formula & symmetry & functional & conventional cell volume (Z = 4) [Å³] & volume per atom [Å³] \\
\hline
orthorhombic PtSi & Pnma & DFT-PBEsol & 119.2 & 14.90 \\